## Ru₃W(001) in Pmmn, No. 59, terminated by 2 Ru, with WRu beneath
r²SCAN results
mean in-plane tensile surface stress: 3.1 N/m

## NdOs₂Si₂(101) in I4/mmm, No. 139, Si-terminated, with Os beneath
r²SCAN results
mean in-plane tensile surface stress: 1.2 N/m